Simulation summary

At the HSE12s level, LaBi (space group Pm-3m) shows a density of states within about 0.2 eV of the Fermi level of 0.610 states/eV per atom and a mean Fermi velocity of 3.933 10⁵ m/s.

At the TPSS level, InPb (space group P4/mmm) shows a density of states within about 0.2 eV of the Fermi level of 0.500 states/eV per atom and a mean Fermi velocity of 12.45 10⁵ m/s.

According to HSEsol, Zr2TiNb6 (space group Fmmm) (at a pressure of 6 GPa) has a density of states within about 0.2 eV of the Fermi level of 1.134 states/eV per atom.

According to DFT (r2SCAN), HgAsSb (space group P4/nmm) has a density of states within about 0.2 eV of the Fermi level of 0.381 states/eV per atom, a shear modulus (Hill average) of 15.27 GPa, a Young's modulus (Hill average) of 40.39 GPa, a Poisson's ratio (Hill average) of 0.323, a longitudinal speed of sound in a polycrystal of 2.603 km/s and a transverse speed of sound in a polycrystal of 1.331 km/s.